crystal, symmetry, method, result
RbNa2Te4, C2/c, r²SCAN+rVV10, worst-axis resistivity scaling figure of merit ρ0 × λ 228 ×10⁻¹⁶ Ω m²
InRuNi2Sc4, R-3m, r2SCAN, worst-axis resistivity scaling figure of merit ρ0 × λ 18.9 ×10⁻¹⁶ Ω m²; current spin polarization -3 %